compound, space group, functional, ε_misfit for the best simple lattice match to SrTiO3(111) without symmetry breaking [%]
rhombohedral Ti6Al26O43, R-3, r²SCAN, 0.0